| Compound | Space group | Case | Functional | Remark | Result |
|---|---|---|---|---|---|
| CuGeO3 | - | neutral point defect V_Ge in a sheet, 30 atoms/cell | DFT (r2SCAN) | not the ground state | separation of the outermost nuclei along the surface normal 6.265 Å; mean radial displacement of the defect's first coordination shell (positive outward) 0.129 Å; maximum atomic displacement in the host lattice 3.205 Å |
| TlHCl2 | P2_1/m, #11 | 2D sheet, thickness of 3 layers | r2SCAN+rVV10 | doubtful | separation of the outermost nuclei along the surface normal 28.99 Å; average interlayer spacing 10.17 Å |
| ZrReS4 | - | neutral S vacancy (site 2 of 3) in a sheet, 36-atom cell | DFT (r2SCAN) | - | separation of the outermost nuclei along the surface normal 3.289 Å; mean radial displacement of the defect's first coordination shell (positive outward) -0.082 Å; maximum atomic displacement in the host lattice 0.424 Å |